CuLaO₃ (Pbcm), for T = 600 K
functional: r2SCAN meta-GGA
third-order force as a percentage of the second-order force for classical thermal displacements: 22
four-phonon percentage of the total scattering rate of heat-carrying phonons: 7
coherence contribution to lattice thermal conductivity in percent: 9

Mn₃GeC(111) surface (Pm3̄m), terminated by half a layer of C over Mn₃Ge
functional: r2SCAN meta-GGA
workfunction: 4.56 eV

InMn₄Hf (F4̄3m)
functional: r2SCAN meta-GGA
slope of ln(magnetic moment) vs. ln(volume): 1.33
inverse volume compressibility: 64.5 GPa

silver iodate (AgIO₃) (Pca2₁)
functional: HSEsol
computed smallest valence-to-conduction band separation at the same k-point: 3.96 eV
experiment: band gap 3.4 eV (approximate value)

ordered ZnSe₀.₈S₀.₂ (R3m), Tm_Zn center, lattice site 3a (0 0 0), growth environment most favourable for its incorporation
functional: r²SCAN with HSE06 band edges
E_form at the VBM (q = +1): -0.47 eV
E_form at the VBM (q = 0): 1.96 eV
E_form at the VBM (q = -1): 4.87 eV

Fe2TiSi (Fm-3m), temperature: 900, bands: hse06, carriers: holes, doping: 19
functional: strained cells' levels (r²SCAN, without spin-orbit coupling)
hole deformation potential Ξ_h: 1.6 eV

RbTiCl4 (C2/c)
functional: HSE06 hybrid DFT
computed smallest valence-to-conduction band separation at the same k-point: 2.71 eV

Ge₂H₈N₂ (P2₁/c), at p = 2 GPa
functional: HSE06+D3
computed lowest direct band-gap energy E_dir: 4.245 eV

Pt₂LaSr (P4/mmm)
functional: r2SCAN meta-GGA
atomic volume: 24.7 Å³ per atom

Al₂InY₅ (I4/mcm)
functional: r2SCAN meta-GGA
3p orbital population per Al atom (occupied states): 2.5
E_F-referenced center of mass of the occupied Al 3p partial DOS: -1.59 eV

Ti₂O(0001) grown on AlSb(100), coincidence cell 4
functional: r²SCAN+rVV10
smallest cross-interface atomic separation: 2.64 angstrom
interfacial dipole shift: 0.418 eV

Ni₂YSi (Pnma), phosphorus dissolved at low concentration
functional: r2SCAN meta-GGA
remark: it replaces Si
heat of solution ΔH_sol at the solubility limit: 1.02 eV
volume difference relative to the pure host: -2.5 Å³ per solute atom

Mg14FeVO16 (Pmmm)
functional: r²SCAN+U
average Bader volume of Mg: 4.5 Å³
average Bader volume of Fe: 8.8 Å³
average Bader volume of V: 9.3 Å³
average Bader volume of O: 13.8 Å³

BiMgBa₂As (Cmc2₁)
functional: HSE06 hybrid DFT
computed band gap E_g: 0.78 eV

Ni₅SiSb (P4/mmm)
functional: r2SCAN meta-GGA
EFG tensor eigenvalue V_zz for Si: 0.88 ×10²¹ V/m²
electric field gradient asymmetry η at the silicon nucleus: 0.00
EFG tensor eigenvalue V_zz for Sb: -0.05 ×10²¹ V/m²
electric field gradient asymmetry η at the antimony nucleus: 0.00
magnitude of e²qQ/h at the Sb site: 0.636 MHz
highest pure quadrupole resonance frequency of antimony: 0.191 MHz

wurtzite MgTe (P63mc)
functional: HSEsol
computed band gap E_g: 3.28 eV
experiment: band gap 3.49 eV (β, wurtzite, direct)

Ba4Sr3 (I4/mmm)
functional: r2SCAN meta-GGA
magnetic moment per atom: 0.04 μB per atom

Ta₂AgO₆ (P4/mmm)
functional: r2SCAN meta-GGA
EFG tensor eigenvalue V_zz for Ag: -2.08 ×10²¹ V/m²
electric field gradient asymmetry η at the silver nucleus: 0.00
EFG tensor eigenvalue V_zz for Ta: 7.79 ×10²¹ V/m²
electric field gradient asymmetry η at the tantalum nucleus: 0.00
magnitude of e²qQ/h at the Ta site: 597 MHz
highest pure quadrupole resonance frequency of tantalum: 128 MHz

BiPd₄Mg₃ (R3̄m)
functional: r2SCAN meta-GGA
worst-axis ρ_0λ: 20.5 ×10⁻¹⁶ Ω m²

Bi2ZnPdO6 (R3)
functional: r2SCAN meta-GGA
15 component of the elastic stiffness tensor in Voigt notation: 7.9 GPa

AuRuY₂ (P4/mmm)
functional: r2SCAN meta-GGA
average Bader volume of Y: 15.0 Å³
average Bader volume of Ru: 26.5 Å³
average Bader volume of Au: 28.6 Å³

Ca2CuRhN2 (Pmmm)
functional: HSE06 hybrid DFT
computed band gap E_g: 0.00 eV

CuSrO₂ (Cmcm)
functional: r²SCAN+U
bulk modulus B_0: 101 GPa

Al₂PdRhFe₂Ti₂ (P4̄m2)
functional: HSE12s
computed band gap E_g: 0.00 eV

DyLi₃Sb₂ (P3̄m1)
functional: r2SCAN meta-GGA
elastic shear modulus: 37.1 GPa
elastic modulus: 88.3 GPa
Poisson's ratio ν: 0.19
ρ: 5.57 g/cc
inverse volume compressibility: 47.2 GPa
universal anisotropy factor A_U: 0.81

RbNTeO₃F₄ (P1̄)
functional: HSE06 hybrid DFT
computed smallest valence-to-conduction band separation at the same k-point: 5.45 eV
computed band gap with SOC: 5.42 eV
computed min. direct gap (incl. SOC): 5.44 eV

ZnCuMg₄ (I422)
functional: r2SCAN meta-GGA
unit cell dimension a: 6.568 angstrom
c: 5.152 angstrom
ρ: 3.380 g/cc
mean nearest-neighbour (NN) spacing: 2.707 angstrom
closest atom–atom distance: 2.576 angstrom

CdTe(110) grown on K₂PdCl₆(110)
functional: r²SCAN+rVV10
work of interfacial separation: 0.23 J m-2
smallest cross-interface atomic separation: 2.73 angstrom
interfacial dipole shift: -0.73 eV

Bi₂SrO₆ (P6₃/mcm), positive charge carriers (holes)
functional: r²SCAN + SOC
Seebeck coefficient α for a doping density of 1e+18/cm³ at 900 K: 814 uV/K
Seebeck coefficient α for a doping density of 1e+19/cm³ at 900 K: 616 uV/K
Seebeck coefficient α for a doping density of 1e+20/cm³ at 900 K: 418 uV/K
Seebeck coefficient α for a doping density of 1e+21/cm³ at 900 K: 226 uV/K

ZnPdCa (C2/m)
functional: r2SCAN meta-GGA
average Bader volume of Ca: 14.1 Å³
average Bader volume of Pd: 26.6 Å³
average Bader volume of Zn: 19.8 Å³

PdCs₂Sb₂ (Cmcm)
functional: r²SCAN+rVV10
effective mass of electrons: 0.70 m0

Ti10Ga6C (P-31m)
functional: r2SCAN meta-GGA
remark: metallic, and in good metals electrons carry most of the heat
K/G: 1.50
longitudinal elastic wave velocity (v_l): 6.58 km s⁻¹
shear sound velocity: 3.91 km s⁻¹
mean sound velocity v_m: 4.33 km s⁻¹
T_Debye: 516 K
minimum lattice thermal conductivity: 1.3 W/(m·K)